{"formula": "LiBe2AlP2Se", "sg": "P63", "xc": "r²SCAN", "volume of the conventional unit cell (Z = 6) [Å³]": 678.3, "volume per atom [Å³]": 16.15}
{"formula": "Lu2ScTl9", "sg": "P-3m1", "xc": "GGA-PBE", "volume of the conventional unit cell (Z = 1) [Å³]": 318.4, "volume per atom [Å³]": 26.53}
{"formula": "Li2MnVO4", "sg": "Pc", "xc": "r²SCAN+U", "volume of the conventional unit cell (16 atoms) [Å³]": 147.0, "volume per atom [Å³]": 9.190}
{"formula": "SrCa3Al6O13", "sg": "R3m", "xc": "rigid-ion Morse (force field)", "volume of the conventional unit cell (hexagonal axes, 69 atoms) [Å³]": 1032}
{"formula": "AgNO3", "sg": "P4332", "xc": "r²SCAN+rVV10", "volume of the conventional unit cell (Z = 4) [Å³]": 533.2, "volume per atom [Å³]": 26.66}
{"formula": "Na2FCl", "sg": "R-3m", "xc": "GGA-PBEsol", "volume of the conventional unit cell (hexagonal axes) [Å³]": 203.3, "number of atoms in the cell": 12}
{"formula": "Sr3Sc2Au2O5Se2", "sg": "I4/mmm", "xc": "r²SCAN+D3(BJ)", "volume of the conventional unit cell (Z = 2) [Å³]": 469.0}
{"formula": "FePtNi2", "sg": "F-43m", "xc": "SevenNet-0 (machine-learned potential)", "volume of the conventional unit cell (Z = 4) [Å³]": 200.7}
{"formula": "Ti3VB4", "sg": "Pm", "xc": "vdW-DF2", "volume of the conventional unit cell (Z = 1) [Å³]": 85.80}
{"formula": "NaH", "sg": "Fm-3m", "xc": "OFR2", "volume of the conventional unit cell (8 atoms) [Å³]": 108.2}
{"formula": "Hf4Se7S", "sg": "P3m1", "xc": "r²SCAN+rVV10", "volume of the conventional unit cell [Å³]": 298.9, "number of formula units Z": 1}
{"formula": "Zn4S2SeTe", "sg": "Pm", "xc": "Stillinger-Weber (force field)", "volume of the conventional unit cell [Å³]": 183.1, "number of formula units Z": 1}
{"formula": "FeTa2O6", "sg": "P42/mnm", "xc": "r²SCAN", "volume of the conventional unit cell (Z = 2) [Å³]": 207.7}
{"formula": "ordered AlP0.6As0.4", "sg": "R3m", "xc": "GGA-PBEsol", "volume of the conventional unit cell (hexagonal axes) [Å³]": 642.5, "number of atoms in the cell": 30}
{"formula": "Ag2CdSnSeS3", "sg": "Cm", "xc": "r²SCAN+rVV10", "volume of the conventional unit cell [Å³]": 398.9, "number of atoms in the cell": 16, "volume per atom [Å³]": 24.93}
{"formula": "CaFeOS", "sg": "P21", "xc": "GGA-PBEsol", "volume of the conventional unit cell [Å³]": 132.8, "number of atoms in the cell": 8}